La2Pd3PtSb4 (space group P-4m2) was studied in r2SCAN, where its reflectance at 450 nm equals 46 %, its reflectance at 550 nm equals 50 %, its reflectance at 633 nm equals 50 % and its reflectance at 650 nm equals 49 %.